Simulation summary

MnSnF4 (space group C2)
functional: r2SCAN+U+rVV10
hull distance: 37 meV/atom
mass per unit volume: 4.60 g/cm^3
DFT+SOC formation energy: -2.643 eV atom⁻¹